We ran PET-OMat-S+D3(BJ) (machine-learned potential) on ordered In2Se2.5S0.5 (space group Cm) (uniaxial strain ε = -1.2% along [010]) (remark: without LO-TO splitting) and found that its maximum zone-center phonon frequency (no LO-TO splitting) is 280 1/cm. We ran MACE-MPA-0 (machine-learned potential) on Ba2La2O2S3 (space group C2/m) (remark: without LO-TO splitting) and found that its maximum zone-center phonon frequency (no LO-TO splitting) is 499 1/cm. When BAsO3 (space group Pna21) is calculated with r²SCAN (remark: without LO-TO splitting), the maximum zone-center phonon frequency (no LO-TO splitting) is 1448 1/cm. When Ga6PAs4Sb (space group Pmm2) is calculated with GFN1-xTB (tight binding) (remark: without LO-TO splitting), the maximum zone-center phonon frequency (no LO-TO splitting) is 307 1/cm. We ran PBEsol on SnGe3Si6 (space group Imm2) (remark: without LO-TO splitting) and found that its maximum zone-center phonon frequency (no LO-TO splitting) is 471 1/cm. When intermetallic Ti2Pd3 (space group C2/m) is calculated with EAM (force field) (remark: without LO-TO splitting), the maximum zone-center phonon frequency (no LO-TO splitting) is 267 1/cm. We ran PBEsol on Na3HF2 (space group Immm) (remark: without LO-TO splitting) and found that its maximum zone-center phonon frequency (no LO-TO splitting) is 794 1/cm. We ran r²SCAN on the barium copper sulfide Ba2Cu3S5 (space group Cmmm) (biaxial ε∥ = +1%, (001) plane) (remark: without LO-TO splitting) and found that its maximum zone-center phonon frequency (no LO-TO splitting) is 346 1/cm.